Task: estimate the r2SCAN with HSE06 band edges result for a N_S center in rock-salt calcium sulfide (remark: further charges may be stable).
Answer: emission linewidth at 300 K for electron capture by the 0 charge state 0.49 eV

Q: What does r2SCAN meta-GGA give for BaSiH6 (R-3m)?
A: The Si–H nearest-neighbor distance is 1.59 Å and the Ba–H nearest-neighbor distance is 2.71 Å.

Task: estimate the r2SCAN meta-GGA result for cubic ScAgCuAl (F-43m, #216).
Answer: E_f -0.36 eV atom⁻¹

Q: What does r2SCAN meta-GGA give for the (110) surface of Ca3PI3 (I4132)?
A: The E_surf is 0.29 J/m^2.

Q: What does r2SCAN meta-GGA give for Ca6MgIn5 (Cmmm)?
A: The reflectivity at 450 nm is 61 %, the reflectivity at 550 nm is 56 %, the reflectivity at 633 nm is 56 % and the reflectivity at 650 nm is 57 %.

Q: What does SCAN+rVV10 give for Ti3AsN (P63/mmc)?
A: The D(E) averaged from about 0.2 eV below to about 0.2 eV above EF is 1.033 states/eV per atom.

Q: What does r2SCAN meta-GGA give for trigonal FrNaHgF6 (P312, #149)?
A: The zz component of the Fr electric-field-gradient tensor in its principal axis system is -18.1 ×10²¹ V/m², the ηQ(Fr) is 0.00, the zz component of the Na electric-field-gradient tensor in its principal axis system is 0.56 ×10²¹ V/m², the ηQ(Na) is 0.00, the abs(CQ) for Na is 1.40 MHz and the position of the highest-frequency peak in the sodium NQR spectrum is 0.699 MHz.

Task: estimate the r2SCAN meta-GGA result for monoclinic KGd2Cl4 (C2/m, #12).
Answer: E_f -2.17 eV atom⁻¹

Q: What does r2SCAN+U give for Cu5O2(SeO3)2Cl2 (P21/c)?
A: The energy above the convex hull is 0.0 meV per atom and the volumetric mass density is 4.82 g/cm3.

Q: What does r2SCAN+U+rVV10 give for tetragonal Rb3MnBr5 (I4/mcm, #140)?
A: The largest sphere-integrated spin magnetic moment is 4.39 μB.

Q: What does r2SCAN meta-GGA give for orthorhombic Ba2Pd2Ge (Fdd2, #43)?
A: The absorption cross section per unit volume of a small sphere in water from 400 to 700 nm is 21 μm²/μm³ and the absorption cross section per unit volume of a small sphere in water from 700 to 1350 nm is 4.1 μm²/μm³.

Task: estimate the r2SCAN+rVV10 with HSE06 band edges result for P21/c Ca3WO6(010) on Pnnm RuSb2(110).
Answer: barrier height for holes going from Ca3WO6 to RuSb2 -2.98 eV and barrier height for electrons going from RuSb2 to Ca3WO6 1.12 eV

Task: estimate the r2SCAN meta-GGA result for the (110) surface plane of cubic CrGa4 (Im-3m, #229) (outermost layer a half-occupied layer of Ga, subsurface CrGa2).
Answer: E_surf 1.59 J/m^2

Task: estimate the B3LYP result for cubic Fe2CoGa (F-43m, #216).
Answer: length of lattice vector a 5.877 Å

Q: What does r2SCAN+rVV10 give for Sr2CaPbBr8 (P2/m)?
A: The hole effective mass at 15° from [101] is 0.84 m_0, the hole effective mass along [010] is 0.90 m_0 and the hole effective mass at 18° from [10−1] is 2.7 m_0.

Task: estimate the r2SCAN meta-GGA result for the (100) surface of RbAg3Al2 (Cmcm).
Answer: WF 2.19 eV